Simulation summary

With r2SCAN meta-GGA, we obtain for Al1 Ba3 (No. 62) a convex hull distance ΔE_hull of 50 meV atom⁻¹, a cohesive energy of 2.51 eV/atom, a DOS(EF) of 0.38 per eV per atom, a γ_band of 3.56 mJ/(mol K²) and a density ρ of 3.55 g/cm³. Calculations on Ag3 Al2 La1 (No. 63) with r2SCAN meta-GGA yield a convex hull distance ΔE_hull of 49 meV atom⁻¹, a cohesive energy of 3.60 eV/atom, a DOS(EF) of 0.43 per eV per atom, a γ_band of 6.06 mJ/(mol K²) and a density ρ of 6.90 g/cm³. With r2SCAN meta-GGA, we obtain for Ge2 Ta1 V2 Zr1 (No. 99) a convex hull distance ΔE_hull of 23 meV atom⁻¹, a cohesive energy of 5.72 eV/atom, a DOS(EF) of 0.42 per eV per atom, a γ_band of 5.88 mJ/(mol K²), a density ρ of 8.98 g/cm³ and a formation enthalpy with spin-orbit coupling of -0.592 eV/atom. With r2SCAN+rVV10, we obtain for michenerite (BiPdTe) a convex hull distance ΔE_hull of 0.0 meV atom⁻¹, a cohesive energy of 3.53 eV/atom, a DOS(EF) of 0.46 per eV per atom, a γ_band of 3.24 mJ/(mol K²), a density ρ of 9.84 g/cm³ and a formation enthalpy with spin-orbit coupling of -0.331 eV/atom. Experimentally, BiPdTe (P213) has a density of 10 g/cm³ (michenerite). Calculations on MnAuAl2 (P4/mmm) with r2SCAN meta-GGA yield a convex hull distance ΔE_hull of 118 meV atom⁻¹, a cohesive energy of 3.76 eV/atom, a DOS(EF) of 0.31 per eV per atom, a γ_band of 2.96 mJ/(mol K²), a density ρ of 8.51 g/cm³ and a formation enthalpy with spin-orbit coupling of -0.311 eV/atom. Calculations on Ce2 Cr1 Na3 S6 (No. 12) with r2SCAN meta-GGA yield a convex hull distance ΔE_hull of 73 meV atom⁻¹, a cohesive energy of 4.44 eV/atom, a DOS(EF) of 0.35 per eV per atom, a γ_band of 10.0 mJ/(mol K²) and a density ρ of 3.62 g/cm³. With r2SCAN meta-GGA, we obtain for Cu3 Pd4 Zr2 (No. 12) a convex hull distance ΔE_hull of 79 meV atom⁻¹, a cohesive energy of 4.89 eV/atom, a DOS(EF) of 0.46 per eV per atom, a γ_band of 9.72 mJ/(mol K²) and a density ρ of 9.75 g/cm³. Calculations on Eu3 Mn1 O6 (No. 148) with r2SCAN+U yield a convex hull distance ΔE_hull of 57 meV atom⁻¹, a DOS(EF) of 0.83 per eV per atom, a γ_band of 19.4 mJ/(mol K²) and a density ρ of 7.10 g/cm³. Calculations on Ba2BiCu3O6 (P4/mmm) with r2SCAN meta-GGA yield a convex hull distance ΔE_hull of 36 meV atom⁻¹, a cohesive energy of 4.49 eV/atom, a DOS(EF) of 0.17 per eV per atom, a γ_band of 4.7 mJ/(mol K²), a density ρ of 7.06 g/cm³ and a formation enthalpy with spin-orbit coupling of -1.521 eV/atom. Calculations on HfTaNb (I4mm) with r2SCAN meta-GGA yield a convex hull distance ΔE_hull of 74 meV atom⁻¹, a cohesive energy of 6.85 eV/atom, a DOS(EF) of 1.29 per eV per atom, a γ_band of 9.12 mJ/(mol K²), a density ρ of 12.88 g/cm³ and a formation enthalpy with spin-orbit coupling of 0.067 eV/atom. Calculations on Ag4 Mg5 (No. 193) with r2SCAN meta-GGA yield a convex hull distance ΔE_hull of 37 meV atom⁻¹, a cohesive energy of 2.38 eV/atom, a DOS(EF) of 0.23 per eV per atom, a γ_band of 4.86 mJ/(mol K²) and a density ρ of 5.45 g/cm³. With r2SCAN+U+rVV10, we obtain for Cu1 O4 Ru1 (No. 88) a convex hull distance ΔE_hull of 153 meV atom⁻¹, a DOS(EF) of 0.33 per eV per atom, a γ_band of 4.74 mJ/(mol K²) and a density ρ of 5.56 g/cm³. With r2SCAN meta-GGA, we obtain for Ge3 Ir4 La2 Pd1 (No. 115) a convex hull distance ΔE_hull of 54 meV atom⁻¹, a cohesive energy of 5.97 eV/atom, a DOS(EF) of 0.42 per eV per atom, a γ_band of 10.0 mJ/(mol K²), a density ρ of 12.11 g/cm³ and a formation enthalpy with spin-orbit coupling of -0.751 eV/atom. Calculations on VPd5Pt6 (Cmmm) with r2SCAN meta-GGA yield a convex hull distance ΔE_hull of 0.0 meV atom⁻¹, a cohesive energy of 5.16 eV/atom, a DOS(EF) of 1.13 per eV per atom, a γ_band of 31.9 mJ/(mol K²), a density ρ of 16.34 g/cm³ and a formation enthalpy with spin-orbit coupling of -0.217 eV/atom. Calculations on Ba1 In7 Mg5 (No. 44) with r2SCAN meta-GGA yield a convex hull distance ΔE_hull of 38 meV atom⁻¹, a cohesive energy of 2.35 eV/atom, a DOS(EF) of 0.36 per eV per atom, a γ_band of 11.2 mJ/(mol K²) and a density ρ of 5.35 g/cm³. With r2SCAN meta-GGA, we obtain for F6 Hg1 K2 Yb1 (No. 5) a convex hull distance ΔE_hull of 181 meV atom⁻¹, a cohesive energy of 3.92 eV/atom, a DOS(EF) of 0.15 per eV per atom, a γ_band of 3.6 mJ/(mol K²), a density ρ of 5.15 g/cm³ and a formation enthalpy with spin-orbit coupling of -2.980 eV/atom. With r2SCAN meta-GGA, we obtain for Ag1 Au5 In1 (No. 15) a convex hull distance ΔE_hull of 60 meV atom⁻¹, a cohesive energy of 3.25 eV/atom, a DOS(EF) of 0.31 per eV per atom, a γ_band of 5.18 mJ/(mol K²), a density ρ of 14.86 g/cm³ and a formation enthalpy with spin-orbit coupling of -0.053 eV/atom. Calculations on Ga1 Pt5 Zn2 (No. 55) with r2SCAN meta-GGA yield a convex hull distance ΔE_hull of 0.0 meV atom⁻¹, a cohesive energy of 4.84 eV/atom, a DOS(EF) of 0.40 per eV per atom, a γ_band of 7.60 mJ/(mol K²), a density ρ of 16.73 g/cm³ and a formation enthalpy with spin-orbit coupling of -0.528 eV/atom. With r2SCAN meta-GGA, we obtain for Au1 Ca1 In1 Y1 (No. 99) a convex hull distance ΔE_hull of 29 meV atom⁻¹, a cohesive energy of 3.75 eV/atom, a DOS(EF) of 0.53 per eV per atom, a γ_band of 5.04 mJ/(mol K²), a density ρ of 7.18 g/cm³ and a formation enthalpy with spin-orbit coupling of -0.753 eV/atom. With r2SCAN meta-GGA, we obtain for Zr3SnC2 (P63/mmc) a convex hull distance ΔE_hull of 0.0 meV atom⁻¹, a cohesive energy of 6.88 eV/atom, a DOS(EF) of 0.28 per eV per atom, a γ_band of 4.02 mJ/(mol K²), a density ρ of 7.02 g/cm³ and a formation enthalpy with spin-orbit coupling of -0.952 eV/atom. Calculations on Cd5 Li1 Zr2 (No. 139) with r2SCAN meta-GGA yield a convex hull distance ΔE_hull of 0.0 meV atom⁻¹, a cohesive energy of 2.47 eV/atom, a DOS(EF) of 0.52 per eV per atom, a γ_band of 9.68 mJ/(mol K²) and a density ρ of 7.64 g/cm³. With r2SCAN meta-GGA, we obtain for Ti3InC2 MAX phase a convex hull distance ΔE_hull of 0.0 meV atom⁻¹, a cohesive energy of 6.17 eV/atom, a DOS(EF) of 0.27 per eV per atom, a γ_band of 3.90 mJ/(mol K²) and a density ρ of 5.84 g/cm³. With r2SCAN+rVV10, we obtain for Pt2SbTe (R3m) a convex hull distance ΔE_hull of 78 meV atom⁻¹, a cohesive energy of 4.71 eV/atom, a DOS(EF) of 0.41 per eV per atom, a γ_band of 3.84 mJ/(mol K²), a density ρ of 11.83 g/cm³ and a formation enthalpy with spin-orbit coupling of -0.296 eV/atom. With r2SCAN+rVV10, we obtain for BaAg6Cl12 (R-3) a convex hull distance ΔE_hull of 27 meV atom⁻¹, a cohesive energy of 2.92 eV/atom, a DOS(EF) of 0.65 per eV per atom, a γ_band of 29.1 mJ/(mol K²) and a density ρ of 4.47 g/cm³. With r2SCAN meta-GGA, we obtain for In3 Ni1 Sc8 (No. 186) a convex hull distance ΔE_hull of 0.0 meV atom⁻¹, a cohesive energy of 4.13 eV/atom, a DOS(EF) of 0.52 per eV per atom, a γ_band of 14.8 mJ/(mol K²) and a density ρ of 4.79 g/cm³. Calculations on Ni2Pt3 (P-1) with r2SCAN meta-GGA yield a convex hull distance ΔE_hull of 40 meV atom⁻¹, a cohesive energy of 5.36 eV/atom, a DOS(EF) of 0.83 per eV per atom, a γ_band of 9.85 mJ/(mol K²), a density ρ of 17.03 g/cm³ and a formation enthalpy with spin-orbit coupling of -0.079 eV/atom. Calculations on Ba1 Cu4 Fe1 La4 O13 (No. 83) with r2SCAN+U yield a convex hull distance ΔE_hull of 0.0 meV atom⁻¹, a DOS(EF) of 0.19 per eV per atom, a γ_band of 10.3 mJ/(mol K²) and a density ρ of 6.94 g/cm³. Calculations on MgRu2Al10 (Cmcm) with r2SCAN meta-GGA yield a convex hull distance ΔE_hull of 9 meV atom⁻¹, a cohesive energy of 4.23 eV/atom, a DOS(EF) of 0.25 per eV per atom, a γ_band of 7.7 mJ/(mol K²) and a density ρ of 3.99 g/cm³. With r2SCAN meta-GGA, we obtain for Cu2NiInS4 (I-42m) a convex hull distance ΔE_hull of 23 meV atom⁻¹, a cohesive energy of 3.83 eV/atom, a DOS(EF) of 0.24 per eV per atom, a γ_band of 4.56 mJ/(mol K²) and a density ρ of 4.68 g/cm³. With r2SCAN meta-GGA, we obtain for Pd1 Pt1 Zn1 (No. 8) a convex hull distance ΔE_hull of 16 meV atom⁻¹, a cohesive energy of 4.20 eV/atom, a DOS(EF) of 0.40 per eV per atom, a γ_band of 2.85 mJ/(mol K²), a density ρ of 14.07 g/cm³ and a formation enthalpy with spin-orbit coupling of -0.434 eV/atom. Calculations on Y5Co2Au2 (P-1) with r2SCAN meta-GGA yield a convex hull distance ΔE_hull of 94 meV atom⁻¹, a cohesive energy of 4.52 eV/atom, a DOS(EF) of 0.80 per eV per atom, a γ_band of 17.01 mJ/(mol K²), a density ρ of 7.62 g/cm³ and a formation enthalpy with spin-orbit coupling of -0.441 eV/atom. With r2SCAN meta-GGA, we obtain for Co3 Lu2 Si5 (No. 15) a convex hull distance ΔE_hull of 0.0 meV atom⁻¹, a cohesive energy of 5.31 eV/atom, a DOS(EF) of 0.35 per eV per atom, a γ_band of 8.3 mJ/(mol K²) and a density ρ of 7.87 g/cm³.